Computed values

Calculations on orthorhombic VCu₂ (space group Immm) with DFT-HSE06 yield a cell volume of 72.65 Å³, a number of atoms in the cell of 6 and a volume per atom of 12.11 Å³.
With DFT-PBEsol, we obtain for δ-WN (space group P6̄m2) a unit-cell volume (2 atoms) of 20.19 Å³.
With PET-MAD-S 1.6 (machine-learned potential), we obtain for zincblende MgSe (space group F4̄3m) a unit cell volume of 211.1 Å³ and a number of formula units Z of 4.
With DFT-r2SCAN, we obtain for hexagonal ScZrCu₄Ga₂ (space group P6̄m2) a volume of the unit cell of 121.0 Å³, a number of atoms in the cell of 8 and a volume per atom of 15.12 Å³.